Simulation summary

[DFT (r2SCAN)] Pt6AgAuB2 (P6/mmm): volume = 14.7 A^3/atom
[DFT (r2SCAN)] RbF2 (I4/mmm): formation energy relative to the convex hull = 0.0 meV atom⁻¹, cohesive energy (E_coh) = 2.87 eV/atom, density = 3.55 g cm⁻³
[DFT (r2SCAN)] Zn7Ga12Al (R-3): V_zz at the Al nucleus = 1.27 ×10²¹ V/m², EFG asymmetry parameter η at the Al site = 0.00, magnitude of C_Q(Al) = 4.49 MHz, max. NQR freq. (Al) = 1.35 MHz
[r2SCAN and HSE06] CuGa2O(SeO3)3 (Pmna) (remark: has imaginary modes): electronic contribution to the dielectric constant = 3.41, ionic dielectric constant = 6.87, refractive index n = 1.85, birefringence δ = 0.120, sub-gap reflectivity R = 0.088, electronic polarisability = 22.5 Å³ per formula unit
[hybrid DFT (HSE06)] LiZn₂ScO₄ (I-42m), using the LiZn₂AlO₄ cell parameters: computed lowest direct band-gap energy E_dir = 4.847 eV
[DFT (r2SCAN)] kyawthuite (bismuth antimonate), T/K = 300: lattice thermal conductivity κ_L in the a direction = 8.2 W/m-K, κ_ph ∥ b = 6.9 W/m-K, c-axis lattice thermal conductivity = 9.2 W/m-K
[r2SCAN+rVV10 with HSE06 band edges] Pnma YF₃ (010)/F-43m ZnS (110) stack: valence band discontinuity ΔE_v (positive if higher in YF₃) = -4.23 eV, conduction band discontinuity ΔE_c (positive if higher in YF₃) = 2.68 eV
[r2SCAN+rVV10] Re(0001) on Si2N2O(010) (sinoite structure) (remark: this method failed its lab check): reversible work per unit area to separate the interface into two free surfaces = 2.47 J/m2, W_adh (upper limit 2 × metal surface energy) = 2.47 J/m2, wetting angle = 103 °
[DFT (r2SCAN)] Hf₇Co₂Bi₂ (Imm2): average partial charge on hafnium by Bader partitioning = 1.04 e, average partial charge on cobalt by Bader partitioning = -2.24 e, average partial charge on bismuth by Bader partitioning = -1.39 e
[r2SCAN with HSE06 band edges] BaGaSnH (P3m1), V_Sn: 0–0 transition energy for electron capture starting from charge state 0 = 0.46 eV, reorganization energy for electron capture by the q = 0 defect = 0.34 eV, average phonon energy for electron capture in charge state 0 = 23 meV, lower bound on the Huang–Rhys factor S for electron capture in charge state 0 = 14.7, classical nonradiative multiphonon (NMP) barrier for electron capture in charge state 0 = 0.01 eV
[DFT (r2SCAN)] YTiFe₁₀ (Pmmm): average partial charge on yttrium by Bader partitioning = 1.65 e, average partial charge on titanium by Bader partitioning = 1.39 e, average partial charge on iron by Bader partitioning = -0.30 e
[DFT (r2SCAN)] NiTi₃S₆ (P-31c): mean on-site force constant Φ_ii of Ni = 66 N/m, mean on-site force constant Φ_ii of Ti = 131 N/m, mean on-site force constant Φ_ii of S = 146 N/m
[DFT (r2SCAN)] Gd₄Hf₃O₁₂ (01-2) (P-1), terminated by 2 O over O: μ_loc (topmost Gd atoms) = 6.85 μ_B
[r2SCAN+rVV10] C₁₄H₁₆S₄ (P-1): density of states effective mass for electrons = 5.5 m_0, 300 K effective density of conduction-band states N_C = 3.2e+20 cm⁻³, energy difference between the first and second conduction bands = 0.09 eV, hole effective mass m_p* = 3.0 m_0, density of states effective mass of holes = 3.4 m_0, valence band effective density of states N_v at room temperature = 1.6e+20 cm⁻³
[DFT (r2SCAN)] CaCu₄Zn (F-43m): average partial charge on calcium by Bader partitioning = 1.32 e, average partial charge on copper by Bader partitioning = -0.32 e, average partial charge on zinc by Bader partitioning = -0.02 e
[DFT (r2SCAN)] Ca₃LaAg₂ (Pmc2₁): ΔE_f = -0.18 eV/atom
[r2SCAN+rVV10] Ra2AmS6 (P42/nmc): spontaneous magnetization = 0.24 T
[DFT (r2SCAN)] Ag₂Au₈Zn (C2/m): ρλ along the worst axis = 12.2 ×10⁻¹⁶ Ω m²
[DFT (r2SCAN)] Sc4SiTe2Se (P2/m): C_abs/V of a small sphere in water (400–700 nm) = 16 μm²/μm³, C_abs/V of a small sphere in water (700–1350 nm) = 8.9 μm²/μm³
[r2SCAN+rVV10] BaBiSe₃ (P2₁2₁2₁): electron effective mass along a = 0.32 m_0, c-axis electron effective mass = 0.75 m_0, electron effective mass along the b axis = 5.8 m_0
[DFT (r2SCAN)] ordered Hg₀.₅Zn₀.₅S (P-4m2), T/K = 300: intragrain lattice thermal conductivity along a for a grain size of 100 nm = 2.4 W/m-K, κ_L ∥ b (within one 100 nm grain) = 2.4 W/m-K, intragranular κ_lat along the c axis (grain size 100 nm) = 0.92 W/m-K
[rVV10] WOBr3 (C2/m): frequency of the lowest Γ-point optical mode (negative values denote imaginary frequencies) = 33.55 cm⁻¹
[DFT (r2SCAN)] Rb₂Sn₂O₃ (R-3m): computed SOC-corrected minimum direct gap = 1.27 eV
[Meep, on PBEsol] Sc₄GeTe₃ (Cmmm), gap: HSE06, wavelength: 365, period: 100, width: 30, height: 150: WGP extinction ratio at 365 nm = 29.4 dB, WGP transmittance at 365 nm = 65 %